DFT results

1. amorphous Si84Zr16 oxynitride with 57% N: r2SCAN+rVV10 (remark: a learned potential made the glass) vibrational entropy at 300 K 1.52 k_B per atom, zero-point vibrational energy 102 meV per atom